## scandium nickel iridium silicide (Sc2Ni3IrSi4) in P-4m2
r²SCAN results
shortest Ni–Si distance: 2.21 Å
shortest Ir–Si distance: 2.35 Å
shortest Sc–Ni distance: 2.91 Å

## NiAl2O4 in P4122
r2SCAN+U results
shortest Al–O distance: 1.78 Å
shortest Ni–O distance: 2.03 Å

## Cu-Ag-Zn compound CuAg2Zn3 in C2/m
r²SCAN results
shortest Cu–Zn distance: 2.60 Å
shortest Ag–Zn distance: 2.67 Å

## lead actinium iron oxide (Pb2AcFeO6) in R3
r2SCAN+U results
shortest Fe–O distance: 2.04 Å
shortest Pb–O distance: 2.16 Å
shortest Ac–O distance: 2.43 Å

## TmPb2SbO6 in C2/m
r²SCAN results
shortest Sb–O distance: 1.98 Å
shortest Tm–O distance: 2.19 Å
shortest Pb–O distance: 2.60 Å

## Cu2AuSiSe4 in I-42m
r²SCAN results
shortest Si–Se distance: 2.30 Å
shortest Cu–Se distance: 2.40 Å
shortest Au–Se distance: 2.59 Å

## Sr-Zn-Ga compound Sr3Zn3Ga2 in Cmcm
r²SCAN results
shortest Zn–Ga distance: 2.57 Å
shortest Sr–Zn distance: 3.19 Å

## copper cobalt iron fluoride (CuCoFeF6) in P4_2nm
r2SCAN+U results
shortest Cu–F distance: 1.94 Å
shortest Co–F distance: 1.98 Å
shortest Fe–F distance: 1.98 Å

## rubidium sodium copper fluoride (RbNaCuF6) in Ima2
r²SCAN results
shortest Cu–F distance: 1.79 Å
shortest Na–F distance: 2.19 Å
shortest Rb–F distance: 2.71 Å

## CeNi5B2 in Immm
r²SCAN results
shortest Ni–B distance: 1.99 Å
shortest Ce–B distance: 2.82 Å

## Sc-Co-Au compound Sc4Co3Au in P4/mmm
r²SCAN results
shortest Sc–Co distance: 2.74 Å
shortest Sc–Au distance: 2.84 Å

## MnRb2Se2S in P-1
r2SCAN+rVV10 results
shortest Mn–S distance: 2.21 Å
shortest Mn–Se distance: 2.27 Å
shortest Rb–Se distance: 3.42 Å

## titanium iron phosphide (Ti3Fe5P4) in Pm
r²SCAN results
shortest Fe–P distance: 2.18 Å
shortest Ti–P distance: 2.51 Å

## Sc-Rh-Al compound ScRhAl in Imma
r²SCAN results
shortest Rh–Al distance: 2.56 Å
shortest Sc–Rh distance: 2.87 Å

## strontium manganese iron phosphide (SrMnFeP2) in I-4m2
r²SCAN results
shortest Fe–P distance: 2.34 Å
shortest Mn–P distance: 2.34 Å
shortest Sr–P distance: 3.27 Å

## YSc6Te8 in Fm-3m
r2SCAN+rVV10 results
shortest Sc–Te distance: 2.93 Å
shortest Y–Te distance: 3.06 Å

## cubic perovskite HgCsF3 in Pm-3m
r²SCAN results
shortest Hg–F distance: 2.29 Å
shortest Cs–F distance: 3.24 Å

## chromium iron antimonide (CrFeSb) in F-43m
r²SCAN results
shortest Cr–Fe distance: 2.61 Å
shortest Fe–Sb distance: 2.61 Å

## rubidium potassium nickel fluoride (RbK2Ni2F7) in I4/mmm
r2SCAN+U results
shortest Ni–F distance: 1.99 Å
shortest K–F distance: 2.62 Å
shortest Rb–F distance: 2.86 Å

## rubidium indium plutonium chloride (Rb2InPuCl6) in P2_1/c
r2SCAN+rVV10 results
shortest Pu–Cl distance: 2.70 Å
shortest In–Cl distance: 3.07 Å
shortest Rb–Cl distance: 3.23 Å

## potassium palladium arsenide (K6PdAs2) in R-3m
r2SCAN+rVV10 results
shortest Pd–As distance: 2.54 Å
shortest K–As distance: 3.27 Å
shortest K–K distance: 3.36 Å

## cesium magnesium phosphide (CsMg4P3) in P4/mmm
r2SCAN+rVV10 results
shortest Mg–P distance: 2.51 Å
shortest Cs–P distance: 3.88 Å

## Sc-Zr-Sn compound Sc5Zr5Sn6 in Amm2
r²SCAN results
shortest Sc–Sn distance: 2.87 Å
shortest Zr–Sn distance: 2.89 Å
shortest Sc–Sc distance: 2.94 Å

## Ir2Rh2FeY2B4 in Fmmm
r²SCAN results
shortest Fe–B distance: 2.01 Å
shortest Rh–B distance: 2.15 Å
shortest Ir–B distance: 2.20 Å
shortest Y–B distance: 2.97 Å

## MnSe2O8 in C2/m
r2SCAN+rVV10 results
shortest Se–O distance: 1.58 Å
shortest Mn–O distance: 1.90 Å

## RbMg4Sb2As in P4/mmm
r2SCAN+rVV10 results
shortest Mg–Sb distance: 2.79 Å
shortest Mg–As distance: 2.84 Å
shortest Rb–Sb distance: 3.93 Å

## CaCuSn in Pnma
r²SCAN results
shortest Cu–Sn distance: 2.65 Å
shortest Ca–Cu distance: 3.13 Å

## Mg-Rh-Ag compound Mg6RhAg2 in P-3m1
r²SCAN results
shortest Mg–Rh distance: 2.62 Å
shortest Mg–Ag distance: 2.77 Å

## copper disulfide in C2/m
r²SCAN results
shortest S–S distance: 2.02 Å
shortest Cu–S distance: 2.39 Å

## Ba-Zn compound BaZn in Pm-3m
r²SCAN results
shortest Ba–Zn distance: 3.53 Å

## Ti-V-W compound TiVW in P4/nmm
r²SCAN results
shortest V–W distance: 2.63 Å
shortest Ti–W distance: 2.72 Å

## NaGeAs3 in P2_1/m
r2SCAN+rVV10 results
shortest As–As distance: 2.44 Å
shortest Ge–As distance: 2.50 Å
shortest Na–As distance: 2.94 Å